Computed values

| crystal | space group | case | functional | remark | result | lab value |
|---|---|---|---|---|---|---|
| Li2ZnSnSe4 | Pc | electrons | HSE06+SOC | - | Seebeck coefficient at 900 K (doping 1e+18 per cm³) -610 μV/K; Seebeck coefficient at 900 K (doping 1e+19 per cm³) -416 μV/K; Seebeck coefficient at 900 K (doping 1e+20 per cm³) -246 μV/K; Seebeck coefficient at 900 K (doping 1e+21 per cm³) -113 μV/K | - |
| G-phase Ni$_{16}$Ti$_6$Si$_7$(331) | - | NM calculation | r²SCAN | - | surface energy 2.5 J/m² | - |
| GdS (gadolinium monosulfide) | Fm$\bar{3}$m, No. 225 | - | r²SCAN | - | elastic constant (C11) 235 GPa; elastic constant (C12) 24.0 GPa; elastic constant (C44) 26.3 GPa | - |
| La$_6$Sb$_2$AsTe$_3$ | C2/m, No. 12 | - | r2SCAN+rVV10 | - | plasma frequency 3.05 eV; rms Fermi velocity 5.15 ×10⁵ m/s; resistivity times mean free path 28.7 ×10⁻¹⁶ Ω m²; lowest plasma frequency 2.81 eV; highest plasma frequency 3.25 eV; resistivity times mean free path along best axis 25.6 ×10⁻¹⁶ Ω m² | - |
| ZrRb$_2$F$_4$Cl$_2$ | C2/m, No. 12 | - | HSE | - | volume 24 Å³ per atom | - |
| MnSrSbF | P4/nmm, No. 129 | - | r²SCAN | - | quadrupole coupling size (Mn) 7.83 MHz; highest NQR line (Mn) 2.35 MHz; field gradient Vzz (Sb) -3.92 ×10²¹ V/m²; field gradient's asymmetry (Sb) 0.00; quadrupole coupling size (Sb) 51.5 MHz; highest NQR line (Sb) 15.5 MHz | - |
| Mn$_5$O$_8$ | C2/m, No. 12 | - | r2SCAN+U | - | mean Bader basin volume (Mn) 8.2 Å³; mean Bader basin volume (O) 11.9 Å³ | - |
| HoNi2B2C(0 0 1) slab | I4/mmm | HoC-terminated, with B beneath and, on the other side, B-terminated, with 2 Ni beneath | r²SCAN | - | mean surface energy 2.09 J/m²; mean tensile surface stress averaged over directions 0.8 N/m | - |
| BeBr$_2$ (beryllium bromide) | Ibam, No. 72 | - | optB88-vdW | - | energy of formation -1.1 eV per atom | formation enthalpy = -88.4 kcal/mol, or -1.28 eV/atom (298 K) |
| Ga$_2$Pd$_2$LaBa | P$\bar{3}$m1, No. 164 | - | GGA-PBEsol | doubtful | Drude plasma energy (along c) 2.554 eV | - |
| Cu$_2$SrO$_3$ | Cmmm, No. 65 | - | r²SCAN | - | mean phonon frequency (Sr) 140 cm-1; mean phonon frequency (Cu) 220 cm-1; mean phonon frequency (O) 381 cm-1 | - |
| antifluorite dimagnesium carbide | - | point defect W$_{\mathrm{Mg}}$, 1/32 substitution | DFT-LDA | doubtful: it includes the strain energy of another functional's geometry | substitution energy 3.2 eV | - |
| In$_3$Ba$_4$ | R$\bar{3}$, No. 148 | - | r²SCAN | metallic, and in good metals electrons carry most of the heat | bulk over shear modulus 2.41; longitudinal sound speed 2.55 km/s; transverse sound speed 1.32 km/s; mean sound speed 1.47 km/s; Debye temperature 128 K; minimum lattice thermal conductivity 0.24 W/(m K) | - |
| Sc$_2$Pd$_2$O$_7$ | Fd$\bar{3}$m, No. 227 | free holes | r2SCAN+SOC | - | highest power factor over relaxation time (300 K) 23 ×10¹⁰ W/(m K² s); highest power factor over relaxation time (600 K) 32 ×10¹⁰ W/(m K² s); highest power factor over relaxation time (900 K) 32 ×10¹⁰ W/(m K² s) | - |
| C$_2$H$_6$O | Pc, No. 7 | - | r2SCAN+rVV10 | - | elastic constant (C46) -1.2 GPa | - |
| eulytine (bismuth orthosilicate) | - | - | r²SCAN | - | elastic constant C33 144 GPa; elastic constant C44 53.5 GPa; elastic constant C66 53.5 GPa | - |